Simulation summary

crystal & functional & barrier height for holes going from the film to the substrate [eV] & barrier height for electrons going from the substrate to the film [eV] \\
\hline
AuBr(001) [P4$_2$/ncm]/Ga$_2$O$_3$(100) [C2/m] heterointerface & r²SCAN+rVV10 with HSE06 band edges & 2.06 & 0.395 \\
MgWO$_4$(010) [P2/c]/InSb(110) [F$\bar{4}$3m] heterointerface & r²SCAN+rVV10 with HSE06 band edges & -3.14 & 1.59 \\